At the derived from HSE06 and from an estimate of the branch point (r²SCAN) level, monoclinic Ca$_{2}$Sn$_{3}$O$_{8}$ in C2/m, No. 12 shows a shifted branch-point energy relative to the conduction band minimum of -0.75 eV.